Simulation summary

tetragonal CrSr2BaO5 in I4/mcm by r2SCAN+U => splitting between the top valence band and the next same-spin band 0.00 eV
hexagonal TaBa3N3Cl2 in P6_3cm by hybrid DFT (HSE06) => calculated minimum direct energy gap 3.05 eV, calculated SOC-corrected band gap 2.96 eV, calculated spin-orbit-corrected direct band-gap energy 3.04 eV
orthorhombic C4H14F5N2Sc in Ibam, electrons in the conduction band by r2SCAN + spin-orbit coupling => maximum power factor per unit relaxation time (PF/τ) at 300 K 20 ×10¹⁰ W/(m K² s), maximum power factor per unit relaxation time (PF/τ) at 600 K 27 ×10¹⁰ W/(m K² s), maximum power factor per unit relaxation time (PF/τ) at 900 K 28 ×10¹⁰ W/(m K² s)
monoclinic PaKCs2Se4 in P2/m by r2SCAN+rVV10 => bulk modulus B_0 27 GPa
schafarzikite-type CoAs2O4 by r2SCAN+U => maximum local moment m_max 2.59 μB, saturation magnetization 0.00 T, energy change from FM to the most stable non-FM ordering -6 meV per magnetic atom
triclinic V2TiMnO6 in P1 by r2SCAN+U and HSE06 (remark: signs depend on the cell's orientation) => piezo constant e11 0.29 C m⁻², piezo constant e12 -0.48 C m⁻², piezo constant e13 -0.01 C m⁻², piezo constant e14 0.27 C m⁻², piezo constant e15 -0.96 C m⁻², piezo constant e16 -0.31 C m⁻²
orthorhombic HfFe2Si2 in Pbcm, (010) surface plane, 3.5 Å film by vdW-DF-C09 (remark: doubtful: it includes the strain energy of another functional's geometry) => surface energy γ 2.93 J/m2
tetragonal CuCd5 in P4/mmm by SCAN+rVV10 (remark: doubtful: it includes the strain energy of another functional's geometry) => formation energy 0.07 eV atom⁻¹
orthorhombic CdSiAsP in I2_12_12_1, carbon incorporated on the arsenic sublattice (C(As)), in the growth that favours it most by r2SCAN with HSE06 band edges (remark: further charges may be stable) => formation energy for E_F in the middle of the band gap 1.98 eV
Ca3Pd4As4 in Pmmm by DFT (r2SCAN) => minimum palladium–arsenic bond distance d_min 2.42 Å, minimum calcium–arsenic bond distance d_min 3.13 Å, minimum calcium–palladium bond distance d_min 3.14 Å
orthorhombic GaWHf in Pmmn by DFT (r2SCAN) => hafnium electric field gradient (V_zz) 15.3 ×10²¹ V/m², asymmetry parameter η of the Hf EFG tensor 0.49, Hf NQCC (absolute value) 1249 MHz, frequency of the uppermost Hf NQR line 261 MHz, tungsten electric field gradient (V_zz) -9.26 ×10²¹ V/m², asymmetry parameter η of the W EFG tensor 0.16
rhombohedral TmPb2SbO6 in R-3 by DFT (r2SCAN) (remark: 4f levels left out) => energy above the hull (EAH) 24 meV/atom, volumetric mass density 9.45 g/cm³, SOC-corrected formation energy -2.040 eV atom⁻¹
tetragonal ordered Hf0.8Ti0.2C in I4/m by DFT (r2SCAN) => volume-normalised absorption cross-section of a small spherical particle in water over 400–700 nm 15 μm²/μm³, volume-normalised absorption cross-section of a small spherical particle in water over 700–1350 nm 6.7 μm²/μm³
Sr3W5N12 in Ia-3d by DFT (r2SCAN) => strontium electric field gradient (V_zz) -7.92 ×10²¹ V/m², asymmetry parameter η of the Sr EFG tensor 0.03, Sr NQCC (absolute value) 58.4 MHz, frequency of the uppermost Sr NQR line 9.73 MHz, nitrogen electric field gradient (V_zz) -0.73 ×10²¹ V/m², asymmetry parameter η of the N EFG tensor 0.51
Hf2TiSe4 in C2/m by r2SCAN+rVV10 => maximum local moment m_max 1.08 μB, saturation magnetization 0.00 T, magnitude of the spin polarization at the Fermi level 0.00 %, energy change from FM to the most stable non-FM ordering -15.1 meV per magnetic atom
orthorhombic Al2AgMgSr in Imm2 by DFT (r2SCAN) => C11 101 GPa, C12 21.3 GPa, C13 38.2 GPa, C22 91.4 GPa, C23 42.7 GPa, C33 80.4 GPa
Mn5Cr4O12 in P-1 by r2SCAN+U => net spin moment 0.19 μB per atom
Y3Ga2Ge3 in I4cm by DFT (r2SCAN) => number of electrons in occupied 4d states per Y atom 2.2, occupied Y 4d band center relative to the Fermi level -2.43 eV, number of electrons in occupied 4s states per Ga atom 1.1, occupied Ga 4s band center relative to the Fermi level -6.40 eV, number of electrons in occupied 4p states per Ga atom 2.1, occupied Ga 4p band center relative to the Fermi level -3.35 eV
orthorhombic Al4B3P7 in Imm2, on the lattice of Al4B3As7 by SCAN => harmonic mean of the directional hole effective masses 0.298 mₑ
tetragonal ordered Hf0.5Zr0.5In in P4/mmm by DFT (r2SCAN) => average QTAIM charge of Hf 0.79 e, average QTAIM charge of Zr 0.87 e, average QTAIM charge of In -0.83 e
tetragonal ordered Cd0.5Zn0.5Te in I-42d by r2SCAN+rVV10 => conduction-band effective mass 0.11 mₑ
rhombohedral Sc8CP3S3 in R-3m by DFT (r2SCAN) => ρλ figure of merit along the worst transport axis 24.6 ×10⁻¹⁶ Ω m²
orthorhombic Rb2CsTe2 in Cmcm by r2SCAN+rVV10 => DOS at the Fermi level 0.071 per eV per atom
monoclinic PuB2O6 in C2 by hybrid DFT (HSE06) => calculated energy band gap 3.35 eV